Simulation summary

| formula | space group | functional | result |
|---|---|---|---|
| MgSc<sub>2</sub>Se<sub>4</sub> | #111 | DFT-r2SCAN | cell volume V (7 atoms) 205.4 Å³ |
| CuPdGaGeSe<sub>4</sub> | #82 | r²SCAN+rVV10 | cell volume V 359.2 Å³; number of formula units Z 2 |
| GaO(OH) | #11 | r²SCAN+rVV10 | cell volume V 69.20 Å³; number of atoms in the cell 8 |
| antifluorite Ag<sub>2</sub>Te | #225 | DFT-PBEsol | cell volume V 287.0 Å³; number of formula units Z 4 |
| NbCu | #187 | PET-OMat-S (machine-learned potential) | cell volume V (2 atoms) 31.14 Å³; volume per atom 15.57 Å³ |
| Ir<sub>4</sub>Pb<sub>3</sub>Ge | #25 | DFT-PBEsol | cell volume V (8 atoms) 155.5 Å³ |
| BaCa<sub>2</sub>MgO | #123 | OFR2 | cell volume V (5 atoms) 134.9 Å³ |
| Sc<sub>3</sub>Ru<sub>2</sub>Ga | #123 | DFT-r2SCAN | cell volume V (6 atoms) 103.3 Å³ |
| LuNiZn<sub>4</sub> | #216 | DFT-HSE06 | cell volume V 377.7 Å³; number of formula units Z 4 |
| C8H7NTe2 | P21 | r²SCAN+D4 | cell volume V 475.1 Å³; number of formula units Z 2 |
| stannite Cu2ZnGeSe4 | I-42m | DFT (LDA) | cell volume V (16 atoms) 332.0 Å³ |
| VRh | Cmmm | PET-MAD-S 1.6 (machine-learned potential) | cell volume V (8 atoms) 107.4 Å³ |
| Hf<sub>2</sub>Ta<sub>3</sub>N<sub>4</sub> | #164 | r²SCAN-L | cell volume V 108.1 Å³; number of atoms in the cell 9 |
| NaO | #64 | DFT-r2SCAN | cell volume V (16 atoms) 203.7 Å³ |
| AgAu | #156 | BLYP | cell volume V 77.75 Å³; number of atoms in the cell 4 |
| Pd<sub>3</sub>Hg<sub>5</sub>Te | #115 | r²SCAN+rVV10 | cell volume V (Z = 2) 399.2 Å³ |